Computed values

Y6Fe3Cu intermetallic (P-3) by PBEsol (remark: another spin order may be lower) -> net magnetic moment 0.95 μB per formula unit
TiAlTa2O8 (P2) by HSE06 (remark: another spin order may be lower) -> net magnetic moment 1.00 μB per formula unit
CaPbSe2 (P4/mmm) by r2SCAN+rVV10 -> net magnetic moment 0.00 μB per formula unit
beta-magnesium molybdate by HSE06 -> net magnetic moment 0.00 μB per formula unit
sodium chromium vanadium oxide (Na3Cr2VO6) (C2/m) by r2SCAN+U -> net magnetic moment 4.00 μB per formula unit
Ti5VAg8 intermetallic (Cmmm) by r2SCAN (remark: not the ground state; doubtful) -> net magnetic moment 2.36 μB per formula unit
rubidium cobalt chromium fluoride (RbCoCrF6) (C2/m) by r2SCAN+U -> net magnetic moment 0.00 μB per formula unit
strontium indium nitride (Sr7In3N2) (Cmmm) by r2SCAN -> net magnetic moment 0.00 μB per formula unit
CsNi8Bi8 (P4/m) by r2SCAN+rVV10 (remark: the magnetic order is undecided) -> net magnetic moment 0.00 μB per formula unit
ZnGeO2 (R3m) by r2SCAN -> net magnetic moment 0.00 μB per formula unit
BeH(BH4) (I212121) by r2SCAN -> net magnetic moment 0.00 μB per formula unit
thallium cobalt chloride (Tl3CoCl5) (I4/mcm) by r2SCAN+U -> net magnetic moment 0.00 μB per formula unit
Ca4Pd3Pt3Be2 intermetallic (R-3m) by r2SCAN -> net magnetic moment 0.00 μB per formula unit
β-sodium ferrite by vdW-DF2 (remark: in its own antiferromagnetic order) -> net magnetic moment 0.00 μB per formula unit
hafnium iron silicide (Hf2FeSi) (Pmmn) by HSE06 (remark: another spin order may be lower) -> net magnetic moment 1.93 μB per formula unit
CoO (cobaltous oxide) (R3m) by HISS -> net magnetic moment 0.00 μB per formula unit
Fe8Al intermetallic (R-3) by r2SCAN -> net magnetic moment 20.18 μB per formula unit
Rb2CoPdF6 (P4/mmm) by r2SCAN+U -> net magnetic moment 0.00 μB per formula unit
Nb2V intermetallic (P-3m1) by r2SCAN+D4 -> net magnetic moment 0.94 μB per formula unit
Ba2ZrMnO6 (Fm-3m) by HSE06 (remark: not the ground state) -> net magnetic moment 3.0 μB per formula unit
Ba4Y2Cu6NiO15 (Cm) by r2SCAN+U -> net magnetic moment 0.34 μB per formula unit
NaLuCdF6 (P3) by PBE0 -> net magnetic moment 0.00 μB per formula unit
TlSbO3 (Pbcm) by r2SCAN+rVV10 -> net magnetic moment 0.00 μB per formula unit
dysprosium cobalt boride (DyCo3B2) (P6/mmm) by OFR2 (remark: other calculations of this phase find no net moment) -> net magnetic moment 4.90 μB per formula unit
indium aluminum oxide (In5AlO4) (P-1) by r2SCAN -> net magnetic moment 0.00 μB per formula unit
magnesium indium silicide (Mg5InSi) (P4/mmm) by r2SCAN -> net magnetic moment 0.00 μB per formula unit
RbHgF3 (P21) by r2SCAN -> net magnetic moment 0.00 μB per formula unit
MnFe4 (Fmmm) by HISS (remark: other calculations of this phase find no net moment) -> net magnetic moment 14.55 μB per formula unit
RhCo (R-3m) by PBE (remark: another spin order may be lower) -> net magnetic moment 2.12 μB per formula unit
Fe6PtNi (P4/mmm) by LDA (remark: another spin order may be lower) -> net magnetic moment 16.80 μB per formula unit
Ti3CoRh2 intermetallic (P4/mmm) by r2SCAN -> net magnetic moment 0.00 μB per formula unit
YCo5 intermetallic (Imma) by r2SCAN -> net magnetic moment 7.87 μB per formula unit